First-principles data

We ran r²SCAN+U on monoclinic Ni6OF11 (Cm) and found that its mean atomic volume is 11.1 Å³/atom.
We ran HSE06+D3 on tetragonal TlAlTe2 (I-42d) and found that its ion-clamped dielectric constant is 8.43, its frequency of the lowest Γ-point optical mode is 27 cm-1 and its highest zone-centre phonon wavenumber with the longitudinal-optical (LO) correction is 367 cm-1.